Computed values

When TiNbRh6Tl4 [Cmmm] is calculated with HSE06 hybrid DFT, the computed VBM–CBM gap is 0.00 eV. We ran r2SCAN meta-GGA on Ti$_9$Re$_7$Ni$_2$ [No. 162] and found that its bulk modulus B$_0$ is 223 GPa. We ran r2SCAN meta-GGA on Hf2Ga3 on 3C-SiC(110) and found that its specific interfacial energy is 2.07 J/m^2. We ran r²SCAN+SOC on an antimony-for-tin substitution (Sb$_{\mathrm{Sn}}$) in GeSi$_2$C$_2$Sn [No. 186] (1 in 8) and found that its energy of substitution is 1.83 eV. When Al5Zn [P-6m2] is calculated with DFT (PBEsol) (remark: without LO-TO splitting), the highest-frequency Γ mode without LO–TO splitting is 293 1/cm. We ran AM05 on Hf$_4$Sn$_2$Bi$_3$Sb$_3$ [No. 42] and found that its enthalpy of formation is -0.25 eV/atom. We ran r²SCAN+SOC on Fe14CoSi [Cmmm] and found that its μ$_{orb}$ of Co (spins ∥ c) is 0.065 Bohr magnetons and its μ$_{orb}$ of Co (spins ∥ a) is 0.065 Bohr magnetons. We ran r2SCAN meta-GGA on Li$_2$EuGeSe$_2$S$_2$ [No. 5] and found that its V/N is 22.2 Å3/atom. We ran r2SCAN meta-GGA on MgRh$_2$Al [No. 123] and found that its enthalpy of formation is -0.89 eV/atom. We ran DFT (PBEsol) on Ta$_5$CoSi$_2$ [No. 115] (on the lattice of V5CoSi2) and found that its computed VBM–CBM gap is 0.00 eV. When BaNp(PO$_4$)$_2$ [No. 15] is calculated with r2SCAN meta-GGA, the ratio of bulk to shear moduli (K/G) is 2.56, the longitudinal speed of sound is 4.46 km s⁻¹, the transverse sound velocity is 2.26 km s⁻¹, the Debye-averaged speed of sound is 2.54 km s⁻¹, the characteristic Debye temperature Θ is 320 K and the minimum lattice thermal conductivity is 0.90 W/m-K. When MnFe4Pt3Pd4 [Pmmm] (+1.5% shear strain between [100] and [010]) is calculated with DFT (PBEsol) (remark: not the ground state), the avg. NN distance r$_{NN}$ is 2.639 Å, the minimum first-shell distance around Pd is 2.611 Å and the maximum first-shell Pd–neighbour separation r$_{max}$ is 2.767 Å. When Pm-3m VRh3(110) on Pnma YScO3(100) is calculated with r²SCAN+rVV10, the minimum atom–atom distance between film and substrate is 1.81 Å and the interface dipole potential step ΔV is 0.99 eV. When the Au$_2$Be(101) surface [No. 139] (terminated by a half layer of Be over Au) is calculated with r2SCAN meta-GGA, the E$_{surf}$ is 1.10 J/m^2. We ran r²SCAN+rVV10 on K$_6$NbAs$_3$O [No. 198] and found that its energy separation ΔE to the next valence band is 0.00 eV. We ran r2SCAN meta-GGA on Sr$_2$Pd$_3$GaSi$_4$ [No. 115] and found that its CIE L* is 77, its a* value is 1, its b* value is 2 and its C* is 2. When the interface between Mg$_3$Ti and a-Al$_2$O$_3$ is calculated with r²SCAN with HSE06 band edges (remark: a learned potential made the glass; doubtful), the p-type SBH is 5.00 eV. We ran PET-OMat-S (machine-learned potential) on Y$_4$PAsBi$_2$ [No. 10] (on the lattice of Sc4PAsBi2) (remark: without LO-TO splitting) and found that its highest-frequency Γ mode without LO–TO splitting is 320 1/cm. We ran r²SCAN+rVV10 on Zr$_2$CoNi [No. 11] (+1% biaxial strain in the (001) plane, other dimensions held) and found that its electronic density of states near the Fermi level (within about 0.2 eV) is 0.822 states/eV per atom, its E$_{strained}$ − E$_{unstrained}$ is 3.412 meV per atom and its half-trace of the in-plane stress tensor (compression negative) is 3.275 GPa. We ran r²SCAN+rVV10 on TlAgSeCl6 [P312] and found that its enthalpy of formation is -0.66 eV/atom. When MgAl$_2$SnO$_6$ [No. 146] is calculated with r2SCAN meta-GGA, the energy separation ΔE to the next valence band is 0.00 eV. We ran r²SCAN+rVV10 on F-43m CuBr(110) on F-43m SiGe(110), fit 2 and found that its work of separation per unit interface area is 1.10 J/m^2, its d$_{min}$ across the interface is 2.27 Å and its interfacial dipole shift is 0.22 eV. We ran r2SCAN meta-GGA on SrLaIr$_4$ [No. 216] and found that its total spin mag. moment incl. SO coupling is 0.00 μB per formula unit. We ran r²SCAN+U on MnSnGeO5 [C2/c] (remark: has imaginary modes) and found that its wavenumber of the most imaginary phonon mode is -86 1/cm, its largest phonon frequency in the Brillouin zone is 858 1/cm and its ω$_{LO}$,max at Γ is 845 1/cm. We ran r2SCAN meta-GGA on Sr$_3$Al$_{11}$ [No. 71] and found that its ω$_p$ is 4.32 eV, its Fermi-surface rms average of v$_F$ is 6.55 ×10⁵ m/s, its ρ$_0$ × λ is 18.5 ×10⁻¹⁶ Ω m², its lowest free-carrier plasma energy is 3.71 eV, its ω$_p$,max is 4.98 eV and its product of resistivity and electron mean free path along the most favourable axis is 15.1 ×10⁻¹⁶ Ω m². We ran r2SCAN meta-GGA on SrMgCr$_2$O$_8$ [No. 164] and found that its energy above the convex hull is 22 meV per atom, its cohesive energy E$_c$ is 5.16 eV/atom and its density is 3.28 g/cm^3. We ran r2SCAN meta-GGA on Rh$_{12}$Ir$_3$Pt [No. 123] and found that its interband ε$_2$ at 0.5 eV is 135, its interband ε$_2$ at 0.75 eV is 73, its interband ε$_2$ at 1 eV is 57, its interband ε$_2$ at 1.25 eV is 50, its interband ε$_2$ at 1.5 eV is 47 and its interband ε$_2$ at 2 eV is 33. We ran r²SCAN+rVV10 with HSE06 band edges on orthorhombic Bi$_2$S$_3$(100) with a B2 NdZn(100) overlayer (remark: this method failed a lab check: a barrier's change between two metals on one substrate; 4f levels left out) and found that its n-type SBH is -0.337 eV and its p-type SBH is 1.96 eV. We ran HSE06 hybrid DFT on anatase hafnium oxide [No. 141] and found that its computed VBM–CBM gap is 6.13 eV. Experimentally, HfO2 (monoclinic, P21/c) has a band gap of 5.7 eV. We ran r2SCAN meta-GGA on Zr4Ti4CuAg3 [I4mm] and found that its V/N is 18.7 Å3/atom. We ran r²SCAN+rVV10 on Cs$_2$AgVS$_4$ [No. 70] and found that its elastic stiffness constant C$_{44}$ is 2.6 GPa, its elastic stiffness constant C$_{55}$ is 2.8 GPa and its elastic stiffness constant C$_{66}$ is 13.5 GPa. We ran r²SCAN+rVV10 on Rb$_3$Pu$_3$SnTe$_8$ [No. 166] and found that its V/N is 40.0 Å3/atom.